crystal, functional, Cp(300 K) from r2SCAN [J/(mol K)], experiment
AuCu3-type Sn3La, "r2SCAN, quasi-harmonic to first order, at constant pressure, with the electrons' part, if any", 104.4, -
B1 SrO, "r2SCAN, quasi-harmonic to first order, at constant pressure, with the electrons' part, if any", 45.6, heat capacity = 45 J/(mol K) (298 K)